| formula | space group | system | method | result |
|---|---|---|---|---|
| Mn2RuSn3 | Cmmm | (001) surface | RPBE | H adsorption energy (RPBE) -0.64 eV; N adsorption energy (RPBE) -0.56 eV; difference in energy of adsorption (H minus N) at the GGA-RPBE level -0.079 eV |
| Fe2N (diiron nitride) | P-1, No. 2 | (-111) face, slab: large | RPBE | H adsorption energy (RPBE) -0.57 eV |
| Y2O3 (yttrium oxide) | R-3c, No. 167 | (01-12) face | RPBE | H adsorption energy (RPBE) 1.05 eV |
| Pd2BaP4 | I4/mmm, No. 139 | (211) face | RPBE | H adsorption energy (RPBE) 0.16 eV |